Ca5Sb3As (space group P63/mcm) by DFT (r2SCAN) => total spin moment 0.00 μB per formula unit